Within r2SCAN+U, NbNiBiO5 [P-1] is found to have a quadrupole coupling size (Ni) of 5.68 MHz, a highest NQR line (Ni) of 2.91 MHz, a field gradient Vzz (Nb) of -5.03 ×10²¹ V/m², a field gradient's asymmetry (Nb) of 0.83, a quadrupole coupling size (Nb) of 38.9 MHz and a highest NQR line (Nb) of 6.11 MHz.
Al3Cu2PdHf3 [P-62m] was studied in r²SCAN, where its states at the Fermi level per eV per atom of its element (Hf 5d) equals 0.67, its states at the Fermi level per eV per atom of its element (Pd 4d) equals 0.10, its states at the Fermi level per eV per atom of its element (Cu 3d) equals 0.14 and its states at the Fermi level per eV per atom of its element (Al 3p) equals 0.21.
AgLaBaS3 [Pnma] was studied in r2SCAN+rVV10, where its energy above hull equals 13 meV/atom, its cohesive energy equals 5.08 eV/atom and its density equals 5.33 g/cm³.
Ru2Eu5O12 [C2/m] was studied in r²SCAN, where its bulk modulus equals 146 GPa.